{"formula": "Mn₄FeGa intermetallic", "sg": "C2/m", "xc": "DFT (PBEsol)", "cell volume V [Å³]": 135.5, "number of formula units Z": 2, "volume per atom [Å³]": 11.29}
{"formula": "quicklime", "sg": "P6₃/mmc", "xc": "r2SCAN meta-GGA", "cell volume V [Å³]": 275.8, "number of atoms in the cell": 20}
{"formula": "FeNi intermetallic", "sg": "I4₁/amd", "xc": "r2SCAN meta-GGA", "cell volume V [Å³]": 90.16, "number of formula units Z": 4}
{"formula": "Ge2STe", "sg": "Pm", "xc": "r2SCAN+rVV10", "cell volume V [Å³]": 205.6, "number of formula units Z": 2}
{"formula": "AuAl₅Si₄ (gold aluminum silicide)", "sg": "P4̄m2", "xc": "r2SCAN meta-GGA", "cell volume V (Z = 1) [Å³]": 194.9}
{"formula": "Pd10Au2In3Bi", "sg": "Pmmm", "xc": "DFT (PBEsol)", "cell volume V [Å³]": 259.7, "number of atoms in the cell": 16}
{"formula": "MgCo₂Be₈Si (magnesium cobalt beryllium silicide)", "sg": "P4̄m2", "xc": "r2SCAN meta-GGA", "cell volume V (Z = 1) [Å³]": 105.5, "volume per atom [Å³]": 8.790}
{"formula": "C₆H₉N₃S₂", "sg": "P2₁", "xc": "HSE06+D3", "cell volume V [Å³]": 474.8, "number of formula units Z": 2, "volume per atom [Å³]": 11.87}